DFT results

According to r²SCAN+rVV10, C₁₀H₁₂I₂N₂ (space group No. 2) has a unit-cell volume (52 atoms) of 598.5 Å³.

At the r²SCAN level, LaInO3 (space group C2/m) shows a volume of the conventional unit cell (20 atoms) of 339.0 Å³.